DFT results

Task: estimate the DD-r2SCANH result for YZnGeN3 (Cc).
Answer: calculated widest gap near the Fermi level 4.008 eV and calculated gap between filled and empty levels 4.008 eV

Task: estimate the r²SCAN result for La3NiInS7 (P63) (at 300 K).
Answer: lattice thermal conductivity (a) 0.99 W/(m K), lattice thermal conductivity (b) 0.99 W/(m K) and lattice thermal conductivity (c) 1.7 W/(m K)